compound & space group & theory & result \\
\hline
AuTiZr₂ & P4/mmm, tetragonal & DFT (PBEsol) & unit cell volume (Z = 1) 77.46 Å³ \\
EuZnGeS4 & Fddd & HSE06 hybrid DFT & conventional cell volume (Z = 32) 5277 Å³ \\
InBSb₂ & R3m, rhombohedral & MS-PBEl & unit-cell volume (hexagonal axes) 589.3 Å³; number of formula units Z 6; volume per atom 24.55 Å³ \\
BaSi2O5 & Pnma & HSE06 hybrid DFT & volume of the unit cell 488.3 Å³; number of atoms in the cell 32 \\
PtPd₂Yb & P4/mmm, tetragonal & SCAN+rVV10 & unit cell volume (4 atoms) 63.09 Å³ \\
PdRhSe3 & R-3 & DFT (PBEsol) & cell volume V (hexagonal axes) 576.6 Å³; number of atoms in the cell 30 \\
WP2Se7 & P-1 & r2SCAN+rVV10 & unit cell volume (80 atoms) 2103 Å³ \\
SnZnF₆ & R3̄, rhombohedral & r2SCAN meta-GGA & unit cell volume (hexagonal axes, 24 atoms) 318.7 Å³ \\
HfTlF₅ & P2₁/c, monoclinic & r2SCAN meta-GGA & volume of the conventional unit cell 415.0 Å³; number of formula units Z 4 \\
La₄O₄TeS & P4/mmm, tetragonal & r2SCAN+rVV10 & volume of the conventional unit cell 208.2 Å³; number of atoms in the cell 10 \\
Pt₂Si₃ & P6₃/mmc, hexagonal & DFT (PBEsol) & unit cell volume (10 atoms) 158.0 Å³ \\
bertrandite Be₄Si₂O₉H₂ & - & revPBE & conventional cell volume 646.7 Å³; number of atoms in the cell 68; volume per atom 9.510 Å³ \\
Ga₂InB₃As₂P₄ & P1, triclinic & PET-MAD-S 1.6 (machine-learned potential) & cell volume (Z = 1) 206.9 Å³ \\
Pt₆Pd₃Ti & P2₁/m, monoclinic & r2SCAN meta-GGA & cell volume 302.8 Å³; number of formula units Z 2 \\
Cd₂Sn₄Te₃S₃ & Amm2, orthorhombic & r2SCAN+SOC & cell volume 660.7 Å³; number of formula units Z 2 \\
CuZr₄Ge & I422, tetragonal & r2SCAN meta-GGA & unit cell volume 235.8 Å³; number of atoms in the cell 12 \\